{"formula": "triclinic FeCoBa4N4", "sg": "P-1", "xc": "DFT-r2SCAN", "net moment [μB per atom]": 0.00}
{"formula": "Zn4InP5", "sg": "Pca21", "xc": "r2SCAN+rVV10", "net moment [μB per atom]": 0.00}
{"formula": "tetragonal CoSmSb2", "sg": "P4/nmm", "xc": "HSE12s", "net moment [μB per atom]": 1.97}
{"formula": "C8H5NiS5", "sg": "P21", "case": "at 3 GPa", "xc": "PBEsol+SOC", "net moment [μB per atom]": 0.05}
{"formula": "monoclinic MoMgEu2O6", "sg": "C2/m", "xc": "DFT-r2SCAN", "net moment [μB per atom]": 1.40}
{"formula": "Ag2BeSnS4", "sg": "I-4", "xc": "HSE06+D3", "net moment [μB per atom]": 0.00}
{"formula": "monoclinic GaIr4Ta3", "sg": "C2/m", "xc": "DFT (LDA)", "net moment [μB per atom]": 0.00}
{"formula": "monoclinic Rh4Ni5Fe", "sg": "C2/m", "xc": "DFT-r2SCAN", "net moment [μB per atom]": 1.06}
{"formula": "tetragonal Pt6ThCe", "sg": "P4/mmm", "xc": "DFT-r2SCAN", "net moment [μB per atom]": 0.00}
{"formula": "monoclinic Cu2CeCsCl8", "sg": "C2/m", "xc": "r2SCAN+U", "net moment [μB per atom]": 0.00}
{"formula": "orthorhombic ZnBa3O4", "sg": "Pnma", "xc": "DFT-r2SCAN", "net moment [μB per atom]": 0.00}
{"formula": "monoclinic CdAg3F6", "sg": "P2_1/c", "xc": "DFT-r2SCAN", "net moment [μB per atom]": 0.00}
{"formula": "monoclinic Cu3Pt4Ni2", "sg": "C2/m", "xc": "DFT-r2SCAN", "net moment [μB per atom]": 0.29}
{"formula": "rhombohedral GaCo3Mg2", "sg": "R-3m", "case": "biaxial ε∥ = -2%, (0001) plane", "xc": "DFT-r2SCAN", "net moment [μB per atom]": 0.70}
{"formula": "rhombohedral CoBaF6", "sg": "R-3m", "xc": "DFT-r2SCAN", "net moment [μB per atom]": 0.62}
{"formula": "tetragonal ordered NiAl0.5Ga0.5", "sg": "P4/mmm", "case": "fixed Pd2AlGa cell", "xc": "LDA (VWN)", "net moment [μB per atom]": 0.00}